First-principles data

Task: estimate the r²SCAN result for tetragonal MoCoZn2 intermetallic in P4mm.
Answer: reflectance (450 nm) 57 %, reflectance (550 nm) 57 %, reflectance (633 nm) 58 % and reflectance (650 nm) 58 %

Q: What does r²SCAN give for MgCrAlO4 in Imma?
A: The volume is 9.8 Å³ per atom.

Q: What does r²SCAN+rVV10 give for monoclinic C16H18BrNO2 in P2_1?
A: The electron density of states mass is 4.8 m_e, the effective density of conduction states at 300 K is 2.6e+20 per cm³, the distance to the next conduction band is 0.00 eV, the hole mass is 24 m_e, the hole density of states mass is 12 m_e and the effective density of valence states at 300 K is 9.9e+20 per cm³.

Q: What does r²SCAN give for orthorhombic Zr2NbAl intermetallic in Cmcm?
A: The mean interband ε2 from 800 to 2500 nm is 47.

Q: What does HSE06 give for MgMnB2O5 in P-1?
A: The sizes of the largest moments within atomic spheres (Mn) is 4.16 μB.

Q: What does r²SCAN give for AgHg4F10 in C2/m?
A: The nearest neighbours (Ag–F) is 2.06 Å and the nearest neighbours (Hg–F) is 2.32 Å.

Task: estimate the r²SCAN+rVV10 result for tetragonal La2MgCBi in P4/mmm.
Answer: field gradient Vzz (La) -32.2 ×10²¹ V/m², field gradient's asymmetry (La) 0.00, quadrupole coupling size (La) 161 MHz, highest NQR line (La) 34.4 MHz, field gradient Vzz (Mg) -4.85 ×10²¹ V/m² and field gradient's asymmetry (Mg) 0.00

Q: What does r²SCAN give for Y4MgIn3 in I4/mmm?
A: The interband ε2 (3 eV) is 12 and the interband ε2 (5 eV) is 5.1.